According to HSE, (H5O2)2(SO4) (P-421c) has a calculated least direct gap of 7.55 eV and a calculated band gap with spin-orbit coupling of 7.52 eV.
According to r²SCAN, TlLa₃O₆ (Cmc2₁, #36) has a calculated least direct gap of 2.28 eV and a calculated band gap with spin-orbit coupling of 2.15 eV.
At the r²SCAN level, CeThN₃H (P3m1, #156) shows a calculated least direct gap of 1.40 eV and a calculated band gap with spin-orbit coupling of 1.18 eV.
According to HSE, C₁₆H₁₃ClINO (P1̄, #2) has a calculated least direct gap of 3.74 eV, a calculated band gap with spin-orbit coupling of 3.66 eV and a calculated least direct gap with spin-orbit coupling of 3.73 eV.
At the r²SCAN level, RbGd(NH₂)₄ (C2/c, #15) shows a calculated least direct gap of 3.17 eV.
According to HSE, AgInPoSe (I212121) has a calculated least direct gap of 0.46 eV and a calculated band gap with spin-orbit coupling of 0.00 eV.
According to r²SCAN, Rb₂Al₂Si₃O₁₀ (Fdd2, #43) has a calculated least direct gap of 5.46 eV.
In experiments on BaCu2S2 (α, Pnma), the band gap is 2.3 eV. At the r²SCAN level, BaCu₂S₂ (I4₁/amd, #141) shows a calculated least direct gap of 1.81 eV.
According to HSE, TbSbO4 (P-1) (remark: 4f levels left out) has a calculated least direct gap of 4.50 eV and a calculated band gap with spin-orbit coupling of 4.40 eV.
According to HSE, K2Si4O9 (P63/m) has a calculated least direct gap of 6.99 eV and a calculated band gap with spin-orbit coupling of 6.64 eV.
According to r²SCAN, Ca₂Bi₂O₇ (C2/c, #15) has a calculated least direct gap of 0.97 eV.
At the r²SCAN level, MnPa₂Se₆ (P2₁/c, #14) shows a calculated least direct gap of 0.17 eV and a calculated band gap with spin-orbit coupling of 0.00 eV.
At the r²SCAN level, CrWO₄ (Cmmm, #65) shows a calculated least direct gap of 0.15 eV.
At the HSE level, Er₂O₂S (erbium oxysulphide) (P3̄m1, #164) (remark: 4f levels left out) shows a calculated least direct gap of 4.27 eV.
According to HSE06+D3, InAl₄Bi₂Sb₃ (C2, #5) has a calculated least direct gap of 1.39 eV, a density of 5.57 g/cm³ and an energy above competing phases of 42 meV/atom.
According to HSE, C₃₂H₂₆O₂ (P1̄, #2) has a calculated least direct gap of 2.21 eV and a calculated band gap with spin-orbit coupling of 2.21 eV.